NaAl(SO4)2 (space group P-3) was studied in r2SCAN, where its net moment equals 0.00 μB/formula unit.